First-principles data

PBEsol+D3(BJ) run on antifluorite Na₂Te finished: lowest q = 0 optical phonon frequency ν_opt (minus sign if imaginary) = 153.9 1/cm
r²SCAN run on ReBe₁₂ [#139] finished: magnetic moment per atom = 0.0 μ_B/atom
r²SCAN run on NaVMoO₆ [#8] finished: crystal density = 3.81 g/cm3, crystal binding energy relative to isolated atoms = 5.47 eV/atom
PBEsol+DMFT at 600 K with a fixed double counting run on Heusler Fe₂VSi, double counting: fixed, kelvin: 600 finished: magnetic-ion contribution to the states at the poorer edge of the DMFT gap (0 if there is no gap or a wide band sets it) = 0.0 %